First-principles data

Within r2SCAN with HSE06 band edges, largely disordered Pt3Zr/amorphous ZrO2, interfacial oxygen 2 nm⁻² (remark: a learned potential made the glass; doubtful) is found to have a Schottky barrier height for holes of 3.376 eV.